Calculated properties

Compound  Symmetry  Theory  Remark  Result
CuBS₂  No. 4  DFT (r2SCAN)  signs depend on the cell's orientation  Pockels coefficient r61 -4.18 pm/V; Pockels coefficient r12 -4.01 pm/V; Pockels coefficient r22 3.46 pm/V; Pockels coefficient r43 -2.78 pm/V; Pockels coefficient r63 1.99 pm/V; Pockels coefficient r32 -1.85 pm/V
Pr₄O₄(PO₄)Cl  No. 31  DFT (r2SCAN)  signs depend on the cell's orientation  Pockels coefficient r42 1.62 pm/V; Pockels coefficient r13 -1.04 pm/V; Pockels coefficient r33 0.97 pm/V; Pockels coefficient r51 -0.81 pm/V; Pockels coefficient r23 0.63 pm/V
BiMgO₃  No. 146  DFT (r2SCAN)  signs depend on the cell's orientation  Pockels coefficient r33 -4.85 pm/V; Pockels coefficient r51 3.90 pm/V; Pockels coefficient r41 -3.83 pm/V; Pockels coefficient r11 -3.39 pm/V; Pockels coefficient r13 2.22 pm/V; Pockels coefficient r22 -1.25 pm/V
ZnAl₂TeSe₃  No. 1  r2SCAN and r2SCAN+rVV10  signs depend on the cell's orientation  Pockels coefficient r13 0.09 pm/V; Pockels coefficient r12 0.08 pm/V; Pockels coefficient r43 -0.08 pm/V; Pockels coefficient r21 -0.02 pm/V; Pockels coefficient r61 0.01 pm/V; Pockels coefficient r32 0.01 pm/V
LuTa₇O₁₉  No. 188  DFT (r2SCAN)  signs depend on the cell's orientation  Pockels coefficient r22 -0.09 pm/V
InGa3O6  Cm  DFT (r2SCAN)  signs depend on the cell's orientation  Pockels coefficient r31 -4.77 pm/V; Pockels coefficient r21 -3.29 pm/V; Pockels coefficient r51 2.30 pm/V; Pockels coefficient r33 1.91 pm/V; Pockels coefficient r13 1.79 pm/V; Pockels coefficient r11 -1.73 pm/V
Mg₂InPN₄  No. 31  DFT (r2SCAN)  signs depend on the cell's orientation  Pockels coefficient r33 -0.72 pm/V; Pockels coefficient r23 0.54 pm/V; Pockels coefficient r42 0.27 pm/V; Pockels coefficient r51 -0.21 pm/V; Pockels coefficient r13 0.12 pm/V
TiSnO₄  No. 119  DFT (r2SCAN)  signs depend on the cell's orientation  Pockels coefficient r51 46.6 pm/V; Pockels coefficient r13 4.84 pm/V
Ag2SiS3  Cmc21  DFT (r2SCAN)  signs depend on the cell's orientation  Pockels coefficient r51 3.46 pm/V; Pockels coefficient r13 2.31 pm/V; Pockels coefficient r42 1.86 pm/V; Pockels coefficient r23 1.67 pm/V; Pockels coefficient r33 -1.53 pm/V